Simulation summary

MnAgSe2 (P-3m1, No. 164) / r2SCAN / plasma frequency: 2.87 eV / rms Fermi velocity: 4.29 ×10⁵ m/s / resistivity times mean free path: 29.5 ×10⁻¹⁶ Ω m² / lowest plasma frequency: 2.48 eV / highest plasma frequency: 3.53 eV / resistivity times mean free path along best axis: 19.7 ×10⁻¹⁶ Ω m²
SrScAsH2 (Cmcm) / r2SCAN / field gradient Vzz (H): 0.27 ×10²¹ V/m² / field gradient's asymmetry (H): 0.03 / quadrupole coupling size (H): 0.019 MHz / highest NQR line (H): 0.014 MHz